DFT results

## ordered In0.6Al0.4P (#8)
DFT (PBEsol) results
remark: doubtful
mean electron mass: 0.37 electron masses

## tetragonal double perovskite Sr2CdWO6
DFT (r2SCAN) results
mean electron mass: 3.17 electron masses

## 3C-SiC (#216), +3% biaxial strain in the (110) plane
RPBE results
mean electron mass: 0.30 electron masses
measured: unstrained SiC (zincblende, F-43m): electron mass 0.31 m_e

## orthorhombic perovskite LaScO3, +2% biaxial strain in the (001) plane, other dimensions held
DFT (PBEsol) results
mean electron mass: 1.32 electron masses

## LiAlTe2 (I-42d)
DFT (r2SCAN) results
mean electron mass: 0.42 electron masses

## SrAlGeH (#156), +2% biaxial strain in the (0001) plane
DFT (PBE) results
mean electron mass: 0.22 electron masses

## otavite (CdCO3) (R-3c)
DFT (PBEsol) results
mean electron mass: 0.58 electron masses

## TlCaYSe3 (#44)
r2SCAN+rVV10 results
mean electron mass: 0.74 electron masses